| Compound | Space group | System | Method | Remark | Result |
|---|---|---|---|---|---|
| In8Pb7Sr21 | Fm-3m | - | r2SCAN | - | magnetisation 0.009 T; spin polarisation at Fermi level -29 % |
| CGe5 | Imm2 | - | PBEsol | - | density of states within about 0.4 eV of the Fermi level 0.086 states/eV per atom; highest zone-centre vibration of the computed cell 632.7 cm⁻¹ |
| BeMgSiTe4 | P222 | temperature: 300 | Boltzmann equation in PET-MAD, on a structure that the potential relaxed and DFT didn't | - | share of the lattice thermal conductivity that is tunnelling between modes at 300 K by the Boltzmann equation in a learned potential 1.00 %; share of the heat-carrying phonons' scattering that is by four-phonon collisions at 300 K by the Boltzmann equation in a learned potential 8.0 %; free path beyond which half of the heat is carried at 300 K by the Boltzmann equation in a learned potential 63.2 nm; lattice thermal conductivity along a at 300 K by the Boltzmann equation in a learned potential 9.31 W/(m K); lattice thermal conductivity along b at 300 K by the Boltzmann equation in a learned potential 9.38 W/(m K); lattice thermal conductivity along c at 300 K by the Boltzmann equation in a learned potential 4.52 W/(m K) |
| P63/mmc Ti2GaN(10-11) on Cm B4C(010) | - | - | r2SCAN+rVV10 | - | shortest distance across 1.53 Å |
| Er2CoAl3 | P63/mmc | - | r2SCAN+DMFT at 600 K with a fixed double counting, paramagnetic | 4f levels left out | paramagnet's gap by DMFT 0.0 eV; mass enhancement by DMFT 1.18 |
| fergusonite YNbO4 | C2/c | interstitial O, in the growth that favours it most | r2SCAN with HSE06 band edges | - | formation energy with Fermi level at valence band top (charge +2) 1.10 eV; formation energy with Fermi level at valence band top (charge +1) 1.67 eV; formation energy with Fermi level at valence band top (charge 0) 2.57 eV; formation energy with Fermi level at valence band top (charge -1) 5.47 eV; formation energy with Fermi level at valence band top (charge -2) 8.00 eV |
| K2UO4 | Cmmm | - | r2SCAN+D3(BJ) | - | lowest optical phonon at the zone centre (negative if imaginary) 66.75 cm⁻¹; mean electronic relative permittivity 2.811; long-wavelength refractive index (mean over directions) 1.677 |
| ScI3 (scandium iodide) | R-3 | vanadium substitutional on Sc | r2SCAN+rVV10 with HSE06 band edges | - | unpaired electrons (charge +1) 1; unpaired electrons (charge 0) 2; unpaired electrons (charge -1) 3 |
| AlCrF6 | Fm-3m | - | r2SCAN+U | - | energy above hull 28 meV/atom; density 3.16 g/cm³ |
| DyO6RhSr3 | R-3c | at 300 K | r2SCAN | - | cubic forces at classical thermal displacements percent of harmonic 15; four phonon percent of heat carrying phonons scattering 5; tunnelling percent of conductivity 8 |
| Ca8CdInZn6 | Cmmm | - | optPBE-vdW | doubtful: it includes the strain energy of another functional's geometry | formation energy -0.35 eV per atom |
| CuHfPdRu | P4/mmm | 1 + 1 superlattice | PET-OMAD-S (machine-learned potential) | - | elastic constant C44 102.0 GPa; Poisson's ratio (Hill average) 0.297; longitudinal speed of sound in a polycrystal 4.835 km/s; transverse speed of sound in a polycrystal 2.599 km/s; elastic Debye temperature 353.2 K |